Simulation summary

monoclinic Ca₅Au₂ (C2/c), (110) face, terminated by Ca over Au / DFT (r2SCAN) / surface energy: 0.68 J/m²